First-principles data

Task: estimate the DFT-HSE06 result for CuYCl4 [I-4].
Answer: heat of formation -1.7 eV atom⁻¹